Be1 Cd3 Se4 in P-43m
functional: r²SCAN+D4
mean electronic relative permittivity: 6.317
long-wavelength refractive index (mean over directions): 2.513
birefringence (extraordinary less ordinary index): 0.000

BaYCuSe3 in Cmcm, -1% biaxial strain in the (001) plane
functional: DFT (PBEsol)
remark: doubtful
mean electronic relative permittivity: 8.027
long-wavelength refractive index (mean over directions): 2.833